Computed values

r²SCAN gives Pd₆Cu₂Ge (space group C2/m) a CIELAB lightness of 84, a color coordinate a* of 0.00, a CIE b* of 6 and a chroma C* of 6.